Compound	Symmetry	Theory	Result
orthorhombic Ga$_2$MgLa$_8$	Immm, No. 71	DFT (r2SCAN)	energy above hull 73 meV/atom; cohesive energy 3.76 eV/atom; states at Fermi level 1.22 per eV per atom; unenhanced Sommerfeld coefficient 31.6 mJ/(mol K²); density 6.09 g/cm³
La4SiSeS2	P2/m	r2SCAN+rVV10	energy above hull 16 meV/atom; cohesive energy 5.85 eV/atom; states at Fermi level 0.38 per eV per atom; unenhanced Sommerfeld coefficient 7.12 mJ/(mol K²); density 5.52 g/cm³
tetragonal InWHf$_2$	P4/mmm, No. 123	DFT (r2SCAN)	energy above hull 32 meV/atom; cohesive energy 5.95 eV/atom; states at Fermi level 0.46 per eV per atom; unenhanced Sommerfeld coefficient 4.36 mJ/(mol K²); density 13.63 g/cm³; formation energy with spin-orbit coupling -0.172 eV/atom
Y3ScGa12	P4/mmm	DFT (r2SCAN)	energy above hull 44 meV/atom; cohesive energy 3.68 eV/atom; states at Fermi level 0.42 per eV per atom; unenhanced Sommerfeld coefficient 16.0 mJ/(mol K²); density 6.41 g/cm³
YAu2In4	P21/m	DFT (r2SCAN)	energy above hull 43 meV/atom; cohesive energy 3.42 eV/atom; states at Fermi level 0.28 per eV per atom; unenhanced Sommerfeld coefficient 4.55 mJ/(mol K²); density 9.85 g/cm³; formation energy with spin-orbit coupling -0.497 eV/atom
trigonal IrPtNiO$_6$	P$\bar{3}$1c, No. 163	DFT (r2SCAN)	energy above hull 121 meV/atom; cohesive energy 4.56 eV/atom; states at Fermi level 0.19 per eV per atom; unenhanced Sommerfeld coefficient 4.14 mJ/(mol K²); density 9.43 g/cm³; formation energy with spin-orbit coupling -0.752 eV/atom
monoclinic InZnBa$_3$	P2$_1$/c, No. 14	DFT (r2SCAN)	energy above hull 91 meV/atom; cohesive energy 2.25 eV/atom; states at Fermi level 0.64 per eV per atom; unenhanced Sommerfeld coefficient 7.60 mJ/(mol K²); density 4.42 g/cm³
CaMo6Te6	P-6	r2SCAN+rVV10	energy above hull 1 meV/atom; cohesive energy 4.59 eV/atom; states at Fermi level 0.15 per eV per atom; unenhanced Sommerfeld coefficient 4.5 mJ/(mol K²); density 6.96 g/cm³; formation energy with spin-orbit coupling -0.483 eV/atom
monoclinic AuGe$_5$Te$_4$	Cm, No. 8	r2SCAN+rVV10	energy above hull 116 meV/atom; cohesive energy 3.35 eV/atom; states at Fermi level 0.23 per eV per atom; unenhanced Sommerfeld coefficient 5.3 mJ/(mol K²); density 7.12 g/cm³; formation energy with spin-orbit coupling 0.065 eV/atom
orthorhombic GaZn$_3$Mg$_2$	Fmmm, No. 69	DFT (r2SCAN)	energy above hull 59 meV/atom; cohesive energy 1.88 eV/atom; states at Fermi level 0.29 per eV per atom; unenhanced Sommerfeld coefficient 4.14 mJ/(mol K²); density 5.13 g/cm³
EuAl2Ge2	P-3m1	DFT (r2SCAN)	energy above hull 0.0 meV/atom; cohesive energy 3.94 eV/atom; states at Fermi level 0.27 per eV per atom; unenhanced Sommerfeld coefficient 3.15 mJ/(mol K²); density 5.27 g/cm³
cubic Zn$_2$Rh$_6$B	Fm$\bar{3}$m, No. 225	DFT (r2SCAN)	energy above hull 63 meV/atom; cohesive energy 4.89 eV/atom; states at Fermi level 0.73 per eV per atom; unenhanced Sommerfeld coefficient 15.48 mJ/(mol K²); density 10.59 g/cm³